Computed values

Compound & Symmetry & Functional & Result \\
\hline
hexagonal ScS & #194 & r²SCAN+rVV10 & conventional cell volume (8 atoms) 140.7 Å³; volume per atom 17.59 Å³ \\
monoclinic PdNiAuAg & #8 & PBE & conventional cell volume 124.1 Å³; number of formula units Z 2 \\
tetragonal MgZn4Te5 & #119 & PBEsol & conventional cell volume 579.1 Å³; number of atoms in the cell 20; volume per atom 28.96 Å³ \\
orthorhombic Ni2Pd4GaSi5 & #26 & r2SCAN & conventional cell volume 334.1 Å³; number of formula units Z 2 \\